Computed values

[r2SCAN+U] Sr2FeAlO5 (Cmc21): electrons per atom (filled shells, Fe 3d) = 5.7, band centre from the valence band top (filled shells, Fe 3d) = -5.39 eV, electrons per atom (filled shells, Al 3p) = 0.7, band centre from the valence band top (filled shells, Al 3p) = -3.62 eV, electrons per atom (filled shells, O 2p) = 5.2, band centre from the valence band top (filled shells, O 2p) = -2.16 eV
[r2SCAN+U] Mn3Ni2O8 (C2/m): elastic constant (C44) = 117 GPa, elastic constant (C55) = 56.5 GPa, elastic constant (C66) = 59.9 GPa, elastic constant (C15) = 41.5 GPa, elastic constant (C25) = 5.5 GPa, elastic constant (C35) = 7.3 GPa
[r2SCAN+rVV10 and r2SCAN] MgSe (R3m): strongest Raman line = 271 cm-1, strongest Raman line percent of area = 38, strongest Raman line efficiency = 16 ×10⁻⁹ per cm per sr, total Raman efficiency = 43 ×10⁻⁹ per cm per sr, mean electronic permittivity = 4.24; vs observed: MgSe (rock salt, Fm-3m): electronic permittivity = 5.9
[a dielectric-dependent hybrid + SOC] K0.5Ag0.5TaO3–Ba0.5Pb0.5Zr0.5Ge0.5O3 heterointerface, pseudomorphic on PbSn0.75Ti0.25O3(001) (remark: this method failed a lab check: barrier for electrons): electron barrier from the first layer into the second = 1.139 eV
[r2SCAN+U] Li3Ni4O8Sb (C2/m): hole mass (along b) = 1.0 m_e, hole mass (at 10° from a) = 2.4 m_e, hole mass (at 10° from the normal to the ab plane) = 4.5 m_e
[r2SCAN+U] CoIrO6Sr2 (P-1): energy above hull = 0.0 meV/atom, density = 7.04 g/cm³, formation energy with spin-orbit coupling = -2.040 eV/atom
[HSE06 + SOC] antifluorite Rb2S (Fm-3m), holes: highest power factor over relaxation time (300 K) = 30 ×10¹⁰ W/(m K² s), highest power factor over relaxation time (600 K) = 37 ×10¹⁰ W/(m K² s), highest power factor over relaxation time (900 K) = 36 ×10¹⁰ W/(m K² s)
[r2SCAN meta-GGA] Ir2Si (Pnma): shear modulus = 118 GPa, Young's modulus = 313 GPa
[r2SCAN meta-GGA] Si5Sn (I-4m2): hole mass (harmonic mean over directions) = 0.190 m_e
[r2SCAN+U] Ag2CuNpO6 (C2/m): electrons per atom (filled shells, Ag 4d) = 9.7, band centre from the Fermi level (filled shells, Ag 4d) = -2.17 eV, electrons per atom (filled shells, Cu 3d) = 9.1, band centre from the Fermi level (filled shells, Cu 3d) = -4.27 eV, electrons per atom (filled shells, Np 6d) = 1.8, band centre from the Fermi level (filled shells, Np 6d) = -4.61 eV
[HSE06 hybrid DFT] Ca3MgO4 (Cmmm): theoretical widest gap near the Fermi level = 5.617 eV, theoretical gap between filled and empty levels = 5.617 eV
[r2SCAN meta-GGA] CuSr2Zn7 (P-4m2): shear modulus = 18.7 GPa, Young's modulus = 50.5 GPa, Poisson ratio = 0.35, density = 5.86 g/cm³, hydrostatic bulk modulus = 57.4 GPa, universal anisotropy index = 1.0
[r2SCAN meta-GGA] LaY4 (I4/m): volume = 34.4 Å³/atom
[DD-r2SCANH] AgNaSe4Y2 (P2/m), under an applied pressure of 1 GPa: theoretical smallest direct gap = 3.223 eV
[r2SCAN+rVV10] C4H7CdIN2OS2 (P21/c): elastic constant (C11) = 22.1 GPa, elastic constant (C12) = 11.1 GPa, elastic constant (C13) = 9.1 GPa, elastic constant (C22) = 26.8 GPa, elastic constant (C23) = 9.6 GPa, elastic constant (C33) = 21.4 GPa
[r2SCAN with HSE06 band edges] wolframite-type ScTaO4 (P2/c), Sc on Ta's site (remark: further charges may be stable): emission width at 300 K (electron capture at charge -1) = 0.68 eV
[r2SCAN+rVV10] amorphous Si0.83La0.1Al0.07O0.56N0.91 (remark: a learned potential made the glass): harmonic heat capacity (500 K) = 0.801 J/(g K), harmonic heat capacity (600 K) = 0.854 J/(g K)
[r2SCAN meta-GGA] CS4Sc8Se3 (R-3m): electrons per atom (filled shells, Sc 3d) = 1.9, band centre from the Fermi level (filled shells, Sc 3d) = -3.48 eV, electrons per atom (filled shells, C 2p) = 3.5, band centre from the Fermi level (filled shells, C 2p) = -2.92 eV, electrons per atom (filled shells, Se 4p) = 4.7, band centre from the Fermi level (filled shells, Se 4p) = -5.04 eV
[r2SCAN + SOC] huntite-type B4LaO12Sc3, hole carriers: Seebeck coefficient at 600 K (doping 1e+18 per cm³) = 667 μV/K, Seebeck coefficient at 600 K (doping 1e+19 per cm³) = 469 μV/K, Seebeck coefficient at 600 K (doping 1e+20 per cm³) = 275 μV/K, Seebeck coefficient at 600 K (doping 1e+21 per cm³) = 106 μV/K
[r2SCAN meta-GGA] In5Mg3Ni4 (P-43m), same cell size and shape as Pt4Mg3In5: lowest optical phonon at the zone centre (negative if imaginary) = 67.98 cm⁻¹
[r2SCAN+rVV10] Ca2ZnBiSb (Pmmn): bulk over shear modulus = 1.68, longitudinal sound speed = 3.68 km/s, transverse sound speed = 2.12 km/s, mean sound speed = 2.35 km/s, Debye temperature = 229 K, minimum lattice thermal conductivity = 0.47 W/(m K)
[r2SCAN+rVV10] Ba2Bi2Pd (C2/m): resistivity times mean free path along worst axis = 65.2 ×10⁻¹⁶ Ω m²
[HSE06 hybrid DFT] Al4CaIrSi2 (P4/mmm): density of states within about 0.4 eV of the Fermi level = 0.169 states/eV per atom
[r2SCAN meta-GGA] Hf0.625Cr0.375O2 (P21/c), chemically disordered alloy: mixing energy = 64.5 meV/atom, interaction parameter = 0.826 eV per shared site, density = 8.52 g/cm³